Simulation summary

Crystal & Space group & Theory & Cohesive energy with spin-orbit coupling [eV/atom] \\
\hline
rubidium iridium fluoride (RbIr$_2$F$_{11}$) & Ibam & DFT-r2SCAN & 3.58 \\
lithium iridium chloride (LiIrCl$_6$) & C2 & r2SCAN+rVV10 & 3.00 \\
beta-lithium orthotantalate & C2/c & DFT-r2SCAN & 5.66 \\
YTaO$_4$ (yttrium tantalate) & Cmc2$_1$ & DFT-r2SCAN & 7.30 \\
potassium sodium hafnium sulfide (KNaHfS$_3$) & C2/m & DFT-r2SCAN & 4.51 \\
Ca$_3$Ta$_4$O$_{12}$F$_2$ & R$\bar{3}$m & DFT-r2SCAN & 6.84 \\
HfZrO4 & I41md & DFT-r2SCAN & 7.55 \\
sodium tantalum tungsten nitride (Na$_3$Ta$_3$WN$_8$) & R$\bar{3}$m & DFT-r2SCAN & 5.69 \\